| Formula | Space group | Case | Functional | Remark | Result |
|---|---|---|---|---|---|
| ordered Mg0.25Zn0.75S | P-43m, No. 215 | (1 1 0) surface, terminated by Zn2S2 over MgZnS2, from the bulk band edges | HSE | - | surface IP 7.08 eV |
| Bi1 Sn1 Y2 | Cmcm, No. 63 | - | r²SCAN | - | calculated Eg 0.00 eV |
| B3 C4 Gd4 | P2/m, No. 10 | - | r²SCAN | - | mean Bader charge on gadolinium atoms 1.73 e; mean Bader charge on boron atoms 0.79 e; mean Bader charge on carbon atoms -2.32 e |
| Ag1 F4 Na2 | P21/c, No. 14 | - | r²SCAN | - | Vzz(Na) 0.53 ×10²¹ V/m²; ηQ(Na) 0.91; magnitude of CQ(Na) 1.34 MHz; highest-frequency Na NQR line 0.758 MHz; Vzz(Ag) -7.08 ×10²¹ V/m²; ηQ(Ag) 0.17 |
| amorphous Si0.45Al0.3B0.25O1.28N0.3 | - | - | r2SCAN with HSE06's shift | a learned potential made the glass | calculated Tauc-plot optical bandgap 5.746 eV; refractive index at 633 nm 1.616 |
| La4GeBiS2 | P2/m | - | r2SCAN+rVV10 | - | Fermi-level DOS projected onto S 3p orbitals (per eV per S atom) 0.045 |
| CaAl2GeO6 | R-3 | - | r²SCAN | - | Vzz(Ca) -4.81 ×10²¹ V/m²; ηQ(Ca) 0.00; magnitude of CQ(Ca) 4.74 MHz; highest-frequency Ca NQR line 1.02 MHz; Vzz(Al) 1.27 ×10²¹ V/m²; ηQ(Al) 0.00 |
| amorphous La0.1818Hf0.1818O0.6364 | - | substitutional Ce on the Hf site, site-averaged, EF at VBM, μ from fcc Ce and hcp Hf | r²SCAN | the same calculation in HSE06 failed its lab check; a learned potential made the glass | E_form for charge state +1 1.01 eV; E_form for charge state 0 1.20 eV; E_form for charge state -1 4.00 eV |
| RbAgH2 | I-42d | - | r2SCAN shifted to the HSE06 gap | - | n⊥c (λ = 589 nm) 2.18; refractive index at 589 nm for light polarized along c 2.17 |
| Ag2 O2 Pd1 | Immm, No. 71 | - | r2SCAN+SOC | The undoped crystal's own electrons and holes change the coefficient by 10 μV/K or more up to 10¹⁸ per cm³ at 300 K, up to 10²⁰ at 600 K and up to 10²⁰ at 900 K, and the second set's often at heavier doping and lower temperature too. Those values, of which some even have their sign reversed, hang on the gap, and on giving electrons and holes the same relaxation time. r2SCAN usually makes a gap too narrow. HSE06 gives these bands a gap of 1.10 eV | Seebeck coefficient Sc of the undoped material at 300 K -512 uV/K; Seebeck coefficient Sc of the undoped material at 600 K -267 uV/K; Seebeck coefficient Sc of the undoped material at 900 K -193 uV/K |
| Al2 Ga1 N6 Sc3 | P-3m1, No. 164 | - | GGA-PBEsol | - | V/N 9.9 A^3/atom |
| As1 Au5 Ba6 | Immm, No. 71 | - | r²SCAN | - | ε2 at 3 eV excluding the intraband (Drude) term 4.2; ε2 at 5 eV excluding the intraband (Drude) term 5.5 |
| In1 Mo3 Se3 | P63/m, No. 176 | - | r²SCAN | without LO-TO splitting | ω_max(Γ) 295 cm-1 |
| Nb2C(0001) covered by CuZn(110) | - | - | r2SCAN+rVV10 | - | ideal work of separation (W_sep) 3.94 J/m²; adhesion energy Wad (capped at twice the metal's surface energy) 3.23 J/m²; contact angle 0 degrees; interfacial distance 2.24 Å |
| Mg3 Ni2 Ti1 | Fd-3m, No. 227 | Mg_Ti–Ti_Mg double antisite, charge: 0 | r²SCAN | - | defect formation energy E_form of a closely spaced antisite pair 1.47 eV |
| Ge1 Pd1 S2 Se1 | C2/m, No. 12 | (2 0 -1) surface, terminated by Se over Pd, from the bulk band edges | r2SCAN+rVV10 | - | surface IP 5.86 eV |